- trigonal SrIn$_{6}$Sn$_{2}$ (space group P$\bar{3}$m1): r2SCAN meta-GGA hull distance 58 meV/atom, atomization energy per atom 2.70 eV per atom, DOS at E$_{F}$ 0.35 per eV per atom, bare linear specific-heat coefficient γ$_{b}$ 7.47 mJ/(mol K²), density 6.76 g cm⁻³, formation enthalpy with spin-orbit coupling -0.174 eV per atom
- tetragonal BaPdAuSn$_{2}$ (space group P4/nmm): r2SCAN meta-GGA hull distance 0.0 meV/atom, atomization energy per atom 3.91 eV per atom, DOS at E$_{F}$ 0.48 per eV per atom, bare linear specific-heat coefficient γ$_{b}$ 5.70 mJ/(mol K²), density 8.90 g cm⁻³, formation enthalpy with spin-orbit coupling -0.696 eV per atom
- CsCl-type RuSi: r2SCAN meta-GGA orientation-averaged linear thermal expansion coefficient α$_{L}$(300 K) 7.930 ×10⁻⁶ K⁻¹, mean Gruneisen parameter ⟨γ⟩ (300 K) 2.251, isobaric heat capacity at room temperature 44.76 J/(mol K), absolute entropy at 298.15 K 46.52 J/(mol K)
- Rb2Cu2ScS4 (space group C2/m): r2SCAN meta-GGA hull distance 4 meV/atom, atomization energy per atom 4.06 eV per atom, DOS at E$_{F}$ 0.33 per eV per atom, bare linear specific-heat coefficient γ$_{b}$ 7.02 mJ/(mol K²), density 3.96 g cm⁻³
- ScZr2Cu (space group I4/mmm): r2SCAN meta-GGA hull distance 50 meV/atom, atomization energy per atom 4.91 eV per atom, DOS at E$_{F}$ 0.99 per eV per atom, bare linear specific-heat coefficient γ$_{b}$ 9.32 mJ/(mol K²), density 5.98 g cm⁻³
- Ca7Ge3N2 (space group Cmmm): r2SCAN meta-GGA hull distance 0.0 meV/atom, atomization energy per atom 3.84 eV per atom, DOS at E$_{F}$ 0.16 per eV per atom, bare linear specific-heat coefficient γ$_{b}$ 4.4 mJ/(mol K²), density 3.28 g cm⁻³
- tetragonal Mn$_{2}$ZnGa (space group P4/mmm): r2SCAN meta-GGA hull distance 0.0 meV/atom, atomization energy per atom 2.88 eV per atom, DOS at E$_{F}$ 0.40 per eV per atom, bare linear specific-heat coefficient γ$_{b}$ 3.72 mJ/(mol K²), density 7.14 g cm⁻³
- Hf2Ti2N3 (space group C2/m): PBEsol+DMFT electronic specific heat coefficient 8.617 mJ/(mol K²)
- orthorhombic BaLa$_{2}$S$_{4}$ (space group Pnma): r2SCAN+rVV10 phonon entropy S$_{ph}$(50 K) 28.7 J/(mol K), phonon entropy S$_{ph}$(100 K) 86.8 J/(mol K), phonon entropy S$_{ph}$(200 K) 181.3 J/(mol K), phonon entropy S$_{ph}$(298 K) 245.0 J/(mol K), phonon entropy S$_{ph}$(600 K) 363.3 J/(mol K), phonon entropy S$_{ph}$(1000 K) 451.5 J/(mol K)
- tetragonal Ti$_{2}$Cu$_{2}$GeSiSb$_{2}$ (space group P$\bar{4}$m2): PBEsol+DMFT electronic specific heat coefficient 6.312 mJ/(mol K²)
- monoclinic NiCrO$_{4}$·H$_{2}$O (space group C2/c): r2SCAN+U phonon entropy S$_{ph}$(50 K) 9.0 J/(mol K), phonon entropy S$_{ph}$(100 K) 35.1 J/(mol K), phonon entropy S$_{ph}$(200 K) 91.8 J/(mol K), phonon entropy S$_{ph}$(298 K) 141.3 J/(mol K), phonon entropy S$_{ph}$(600 K) 252.9 J/(mol K), phonon entropy S$_{ph}$(1000 K) 349.2 J/(mol K)
- VTaCSe2 (space group P3m1): PBEsol+DMFT electronic specific heat coefficient 2.745 mJ/(mol K²)
- tetragonal Ca$_{2}$CoNi$_{3}$As$_{4}$ (space group P$\bar{4}$m2): r2SCAN meta-GGA hull distance 12 meV/atom, atomization energy per atom 4.12 eV per atom, DOS at E$_{F}$ 0.43 per eV per atom, bare linear specific-heat coefficient γ$_{b}$ 10.1 mJ/(mol K²), density 6.30 g cm⁻³
- amorphous Al75Sc25 oxide: r2SCAN+rVV10 (remark: a learned potential made the glass) vibrational entropy S$_{vib}$ at room temperature 1.70 k_B per atom, zero-point energy (ZPE) 85.8 meV/atom
- orthorhombic Mo$_{2}$Ir$_{5}$Pt (space group Amm2): PBEsol+DMFT electronic specific heat coefficient 14.664 mJ/(mol K²)
- hexagonal MgCu$_{2}$Ga (space group P6$_{3}$/mmc): r2SCAN meta-GGA hull distance 29 meV/atom, atomization energy per atom 3.27 eV per atom, DOS at E$_{F}$ 0.24 per eV per atom, bare linear specific-heat coefficient γ$_{b}$ 2.32 mJ/(mol K²), density 6.26 g cm⁻³
- monoclinic NH$_{4}$CN$_{7}$ (space group P2$_{1}$): r2SCAN+rVV10 constant-volume heat capacity at 50 K 35 J/(mol K), constant-volume heat capacity at 100 K 70 J/(mol K), constant-volume heat capacity at 200 K 112 J/(mol K), constant-volume heat capacity at 298 K 143 J/(mol K), constant-volume heat capacity at 600 K 212 J/(mol K), constant-volume heat capacity at 1000 K 260 J/(mol K)
- orthorhombic NbPtZn (space group Immm): r2SCAN meta-GGA hull distance 10 meV/atom, atomization energy per atom 5.11 eV per atom, DOS at E$_{F}$ 0.34 per eV per atom, bare linear specific-heat coefficient γ$_{b}$ 2.43 mJ/(mol K²), density 12.8 g cm⁻³, formation enthalpy with spin-orbit coupling -0.569 eV per atom
- Ca6N2Se3 (space group R-3c): r2SCAN meta-GGA phonon entropy S$_{ph}$(50 K) 28 J/(mol K), phonon entropy S$_{ph}$(100 K) 102 J/(mol K), phonon entropy S$_{ph}$(200 K) 233 J/(mol K), phonon entropy S$_{ph}$(298 K) 328 J/(mol K), phonon entropy S$_{ph}$(600 K) 509 J/(mol K), phonon entropy S$_{ph}$(1000 K) 647 J/(mol K)
- YGaO3 (space group C2/c): r2SCAN meta-GGA phonon entropy S$_{ph}$(50 K) 6.5 J/(mol K), phonon entropy S$_{ph}$(100 K) 25.0 J/(mol K), phonon entropy S$_{ph}$(200 K) 65.5 J/(mol K), phonon entropy S$_{ph}$(298 K) 100.5 J/(mol K), phonon entropy S$_{ph}$(600 K) 175.5 J/(mol K), phonon entropy S$_{ph}$(1000 K) 236.5 J/(mol K)
- BaPd2P2 (space group P4/mmm): r2SCAN meta-GGA constant-volume heat capacity at 50 K 48.5 J/(mol K), constant-volume heat capacity at 100 K 82.5 J/(mol K), constant-volume heat capacity at 200 K 109.5 J/(mol K), constant-volume heat capacity at 298 K 117.0 J/(mol K), constant-volume heat capacity at 600 K 122.5 J/(mol K), constant-volume heat capacity at 1000 K 124.0 J/(mol K)
- Tl3MnO6 (space group R-3): r2SCAN meta-GGA hull distance 67 meV/atom, atomization energy per atom 3.74 eV per atom, DOS at E$_{F}$ 0.18 per eV per atom, bare linear specific-heat coefficient γ$_{b}$ 4.1 mJ/(mol K²), density 9.32 g cm⁻³, formation enthalpy with spin-orbit coupling -1.058 eV per atom
- monoclinic Hf$_{4}$V$_{2}$Al$_{3}$C$_{3}$ (space group C2/c): r2SCAN meta-GGA hull distance 80 meV/atom, atomization energy per atom 6.38 eV per atom, DOS at E$_{F}$ 0.34 per eV per atom, bare linear specific-heat coefficient γ$_{b}$ 9.7 mJ/(mol K²), density 8.75 g cm⁻³, formation enthalpy with spin-orbit coupling -0.678 eV per atom
- a-Si$_{36}$N$_{35}$C$_{29}$ (2.756 g/cm3): r2SCAN+rVV10 (remark: a learned potential made the glass) vibrational entropy S$_{vib}$ at room temperature 1.164 k_B per atom, zero-point energy (ZPE) 115 meV/atom
- orthorhombic Ga$_{3}$NPAs (space group Imm2): r2SCAN meta-GGA lowest optical phonon frequency at Γ (imaginary shown as negative) 81.84 cm⁻¹, orientation-averaged linear thermal expansion coefficient α$_{L}$(300 K) 5.978 ×10⁻⁶ K⁻¹, mean Gruneisen parameter ⟨γ⟩ (300 K) 0.901, isobaric heat capacity at room temperature 130.02 J/(mol K), absolute entropy at 298.15 K 155.52 J/(mol K)
- a-Si$_{0.75}$Sr$_{0.25}$O$_{0.433}$N$_{0.878}$: r2SCAN+rVV10 (remark: a learned potential made the glass) vibrational entropy S$_{vib}$ at room temperature 1.76 k_B per atom, zero-point energy (ZPE) 96.7 meV/atom
- hexagonal Cu$_{3}$Si (space group P6$_{3}$/mmc): r2SCAN, harmonic band-edge frequency ratio f$_{upper}$/f$_{lower}$ of the first phononic bandgap calculated with r2SCAN (1 if no gap exists) 1, zero-point energy (r2SCAN) 34.0 meV/atom, S$_{vib}$(298 K, r2SCAN) 123.6 J/(mol K)
- Fe3ZnC (space group R-3m): r2SCAN meta-GGA hull distance 97 meV/atom, atomization energy per atom 4.53 eV per atom, DOS at E$_{F}$ 0.34 per eV per atom, bare linear specific-heat coefficient γ$_{b}$ 3.95 mJ/(mol K²), density 7.18 g cm⁻³
- antiperovskite Cr$_{3}$SnN: PBEsol+DMFT electronic specific heat coefficient 38.270 mJ/(mol K²)
- Y9In3O2 (space group P-3m1): r2SCAN meta-GGA hull distance 35 meV/atom, atomization energy per atom 4.77 eV per atom, DOS at E$_{F}$ 0.53 per eV per atom, bare linear specific-heat coefficient γ$_{b}$ 17.5 mJ/(mol K²), density 5.81 g cm⁻³
- MoO8RbS2 (space group P-3): r2SCAN+U phonon entropy S$_{ph}$(50 K) 30 J/(mol K), phonon entropy S$_{ph}$(100 K) 82 J/(mol K), phonon entropy S$_{ph}$(200 K) 172 J/(mol K), phonon entropy S$_{ph}$(298 K) 242 J/(mol K), phonon entropy S$_{ph}$(600 K) 403 J/(mol K), phonon entropy S$_{ph}$(1000 K) 541 J/(mol K)
- tetragonal Nb$_{2}$FeIr (space group P4/mmm): PBEsol+DMFT electronic specific heat coefficient 19.872 mJ/(mol K²)